compound	space group	method	result
Sc3NbO	Pm-3m	r²SCAN	shear modulus G 51 GPa; Young's modulus of elasticity 132 GPa
YCo3B2	#191	GGA-PBE	formation energy per atom -0.5 eV atom⁻¹